Calculated properties

Fe2Se3 [Cmc21]; DFT-r2SCAN; modulus of rigidity (G): 14 GPa; modulus of elasticity: 36 GPa
V7Se12 [C2/m]; r2SCAN+rVV10; modulus of rigidity (G): 29.5 GPa; modulus of elasticity: 73.5 GPa; Poisson's ratio ν: 0.24; density ρ: 5.79 g/cm3; bulk modulus (K): 45.5 GPa; AU: 2.0
Ti2WPd [Fm-3m]; DFT-r2SCAN; modulus of rigidity (G): 83 GPa; modulus of elasticity: 218 GPa
Ti5WZn2 [I4/mmm]; DFT-r2SCAN; modulus of rigidity (G): 42.1 GPa; modulus of elasticity: 114 GPa; Poisson's ratio ν: 0.35; density ρ: 7.16 g/cm3; bulk modulus (K): 129 GPa; AU: 0.91
NaErTi2O6 [Pmc21]; r2SCAN+rVV10; modulus of rigidity (G): 92 GPa; modulus of elasticity: 234 GPa
KSr2PbCuO4 [P-1]; DFT-r2SCAN; modulus of rigidity (G): 28 GPa; modulus of elasticity: 71 GPa
YZr5N6 [C2/m]; DFT-r2SCAN; modulus of rigidity (G): 155 GPa; modulus of elasticity: 385 GPa; Poisson's ratio ν: 0.24; density ρ: 7.02 g/cm3; bulk modulus (K): 246 GPa; AU: 0.23
TbPt2Al [P63/mmc]; DFT-r2SCAN; modulus of rigidity (G): 50 GPa; modulus of elasticity: 134 GPa
Sc5Zr4Zn [P4/mmm]; DFT-r2SCAN; modulus of rigidity (G): 38.7 GPa; modulus of elasticity: 98.5 GPa; Poisson's ratio ν: 0.27; density ρ: 4.79 g/cm3; bulk modulus (K): 72.1 GPa; AU: 0.48
Al2GeSe [I-42d]; DFT-r2SCAN; modulus of rigidity (G): 36 GPa; modulus of elasticity: 90 GPa
Y2CuSi3 [P6/mmm]; DFT-r2SCAN; modulus of rigidity (G): 77.0 GPa; modulus of elasticity: 186 GPa; Poisson's ratio ν: 0.21; density ρ: 4.82 g/cm3; bulk modulus (K): 102 GPa; AU: 0.16
NbRh2 [Cmmm]; DFT-r2SCAN; modulus of rigidity (G): 107 GPa; modulus of elasticity: 283 GPa; Poisson's ratio ν: 0.32; density ρ: 11.1 g/cm3; bulk modulus (K): 256 GPa; AU: 0.51
Ca3Ni3Cu [Cmcm]; DFT-r2SCAN; modulus of rigidity (G): 29.2 GPa; modulus of elasticity: 75.9 GPa; Poisson's ratio ν: 0.30; density ρ: 4.46 g/cm3; bulk modulus (K): 62.9 GPa; AU: 0.08
Na2SrVO(PO4)2 [Pnma]; r2SCAN+U; modulus of rigidity (G): 49.8 GPa; modulus of elasticity: 126 GPa; Poisson's ratio ν: 0.26; density ρ: 3.59 g/cm3; bulk modulus (K): 87.8 GPa; AU: 0.10
HfV2Ga4 [I4/mmm]; DFT-r2SCAN; modulus of rigidity (G): 94 GPa; modulus of elasticity: 228 GPa
Y2CoNi [Amm2]; DFT-r2SCAN; modulus of rigidity (G): 27.5 GPa; modulus of elasticity: 72.6 GPa; Poisson's ratio ν: 0.32; density ρ: 5.93 g/cm3; bulk modulus (K): 66.0 GPa; AU: 0.57
MgSeF6 [P21/c]; DFT-r2SCAN; modulus of rigidity (G): 29.5 GPa; modulus of elasticity: 64.5 GPa; Poisson's ratio ν: 0.09; density ρ: 3.41 g/cm3; bulk modulus (K): 25.3 GPa; AU: 2.3
Ti5CuSb3 [P63/mcm]; DFT-r2SCAN; modulus of rigidity (G): 77 GPa; modulus of elasticity: 192 GPa
YPdAg [Cmcm]; r2SCAN+rVV10; modulus of rigidity (G): 30 GPa; modulus of elasticity: 82 GPa
BiGaAlSe4 [P4/nnc]; r2SCAN+rVV10; modulus of rigidity (G): 20.8 GPa; modulus of elasticity: 49.4 GPa; Poisson's ratio ν: 0.18; density ρ: 5.47 g/cm3; bulk modulus (K): 24.9 GPa; AU: 0.47
Hf5Bi2H4 [I4/mmm]; DFT-r2SCAN; modulus of rigidity (G): 22 GPa; modulus of elasticity: 55 GPa
La2Ag3ZnAl4 [P-4m2]; DFT-r2SCAN; modulus of rigidity (G): 38.8 GPa; modulus of elasticity: 101 GPa; Poisson's ratio ν: 0.29; density ρ: 6.11 g/cm3; bulk modulus (K): 81.5 GPa; AU: 0.54